Simulation summary

Formula & Symmetry & Functional & Result \\
\hline
CuKScSe$_{3}$ & P2$_{1}$/m, #11 & r2SCAN+rVV10 & DOS-weighted average of E − E$_{F}$ over occupied Se 4p states -2.17 eV \\
CsMnS$_{3}$Th & Cmcm, #63 & r2SCAN+rVV10 & DOS-weighted average of E − E$_{F}$ over occupied Th 5f states -3.23 eV; number of electrons in occupied 3p states per S atom 4.8; DOS-weighted average of E − E$_{F}$ over occupied S 3p states -4.41 eV \\
La$_{6}$S$_{2}$Se$_{3}$Sn & C2/m, #12 & r2SCAN+rVV10 & DOS-weighted average of E − E$_{F}$ over occupied Sn 5p states -1.42 eV; number of electrons in occupied 4p states per Se atom 4.5; DOS-weighted average of E − E$_{F}$ over occupied Se 4p states -4.22 eV; number of electrons in occupied 3p states per S atom 4.5; DOS-weighted average of E − E$_{F}$ over occupied S 3p states -4.59 eV \\
Ce$_{3}$Cs$_{3}$S$_{8}$Sn & R$\bar{3}$m, #166 & r2SCAN+rVV10 & DOS-weighted average of E − E$_{F}$ over occupied Sn 5s states -7.37 eV; number of electrons in occupied 5p states per Sn atom 1.8; number of electrons in occupied 3p states per S atom 4.8; DOS-weighted average of E − E$_{F}$ over occupied S 3p states -2.69 eV \\